Within r2SCAN, BaZn2In2 (I4/mmm) is found to have a cell volume V (10 atoms) of 252.1 Å³.

barium nickel fluoride (Cmc2_1, No. 36) was studied in r2SCAN+rVV10, where its cell volume V (24 atoms) equals 339.1 Å³ and its volume per atom equals 14.13 Å³.

Within r2SCAN+rVV10, YbYI5 (P2_1/c, No. 14) is found to have a cell volume V of 1130 Å³ and a number of formula units Z of 4.

Within HSE06, LaAg5 (P6/mmm, No. 191) is found to have a cell volume V of 130.4 Å³, a number of atoms in the cell of 6 and a volume per atom of 21.73 Å³.

Within r2SCAN, niobium gallium carbide (R3m, No. 160) is found to have a cell volume V (hexagonal axes, Z = 3) of 172.9 Å³.

Within PET-OMat-S (machine-learned potential), PtPdGe2 (Pmn21) is found to have a cell volume V of 134.1 Å³, a number of atoms in the cell of 8 and a volume per atom of 16.77 Å³.

Within GFN1-xTB (tight binding), Ga2PAs (Cm, No. 8) is found to have a cell volume V of 370.7 Å³ and a number of formula units Z of 4.

Within r2SCAN+U, LiBa2MoO6 (Fm-3m, No. 225) is found to have a cell volume V (Z = 4) of 544.4 Å³ and a volume per atom of 13.61 Å³.

Rb2PbS2 (Ibam) was studied in r2SCAN, where its cell volume V equals 727.5 Å³ and its number of atoms in the cell equals 20.

Within r2SCAN, Pb3Sn2HgSe6 (C2/m) is found to have a cell volume V (Z = 2) of 671.9 Å³ and a volume per atom of 28.00 Å³.

Within PBEsol, Ti3TlC (Pm-3m) is found to have a cell volume V (Z = 1) of 74.58 Å³.

Ca2MnO3 (P-3m1) was studied in PBEsol, where its cell volume V equals 74.81 Å³, its number of formula units Z equals 1 and its volume per atom equals 12.47 Å³.

Within r2SCAN, B2 WMo is found to have a cell volume V of 31.52 Å³ and a number of formula units Z of 1.

Na2Li2IrO4 (C2/m, No. 12) was studied in PET-OMat-S (machine-learned potential), where its cell volume V (18 atoms) equals 208.7 Å³ and its volume per atom equals 11.60 Å³.

Mo4Pd5Pt3 (C2, No. 5) was studied in EAM (force field), where its cell volume V (24 atoms) equals 373.3 Å³ and its volume per atom equals 15.55 Å³.

Ru4CSi3 (R3, No. 146) was studied in PBEsol, where its cell volume V (hexagonal axes, 24 atoms) equals 296.3 Å³.

Within LDA, CaAu2AgZn2 (P-3m1) is found to have a cell volume V of 105.4 Å³ and a number of atoms in the cell of 6.

Within PET-OMAD-S+D3(BJ) (machine-learned potential), cadmium antimonide (Pbca, No. 61) is found to have a cell volume V of 431.6 Å³ and a number of atoms in the cell of 16.

ScSiS3 (P-31m) was studied in r2SCAN+D3(BJ), where its cell volume V equals 212.1 Å³ and its number of atoms in the cell equals 10.

CdMg4S3Se2 (R3m, No. 160) was studied in r2SCAN, where its cell volume V (hexagonal axes, 30 atoms) equals 738.3 Å³.

Cu3VO3 (C2/m) was studied in r2SCAN+U, where its cell volume V (Z = 8) equals 616.0 Å³ and its volume per atom equals 11.00 Å³.

AgCuCo2O4 (R-3m, No. 166) was studied in r2SCAN+U, where its cell volume V (hexagonal axes) equals 249.1 Å³ and its number of atoms in the cell equals 24.

IrSbSe (Pmn21) was studied in r2SCAN, where its cell volume V equals 125.5 Å³ and its number of atoms in the cell equals 6.

CdPb4S3Se2 (I4/mmm, No. 139) was studied in PBEsol, where its cell volume V (Z = 2) equals 517.5 Å³.

Within PBEsol, LiZrRuP (F-43m, No. 216) is found to have a cell volume V of 221.1 Å³ and a number of formula units Z of 4.

zirconium dichloride (P6_3/mmc, No. 194) was studied in r2SCAN+D4, where its cell volume V (Z = 2) equals 131.4 Å³ and its volume per atom equals 21.90 Å³.

Within PET-OMAD-S (machine-learned potential), ScTiN2 (P4/mmm) is found to have a cell volume V of 40.47 Å³ and a number of formula units Z of 1.

Within r2SCAN, rock-salt yttrium monoxide is found to have a cell volume V (Z = 4) of 110.3 Å³.

Within r2SCAN, AgCu (Pm-3m) is found to have a cell volume V (2 atoms) of 28.76 Å³.

rammelsbergite (nickel diarsenide) was studied in PBEsol, where its cell volume V equals 96.35 Å³ and its number of formula units Z equals 2.

Within r2SCAN, ordered Nb0.5Ta0.5N (P-3m1, No. 164) is found to have a cell volume V (4 atoms) of 43.21 Å³.

Within MACE-MPA-0 (machine-learned potential), Sm2Cu2In (Cmmm, No. 65) is found to have a cell volume V of 226.5 Å³ and a number of formula units Z of 2.